Computed values

| crystal | symmetry | case | method | lowest optical phonon frequency at Γ (imaginary shown as negative) [cm^-1] |
|---|---|---|---|---|
| Pb2SeTe | Pmm2 | +2.4% uniaxial strain along [010], other dimensions held | HISS | -61.70 |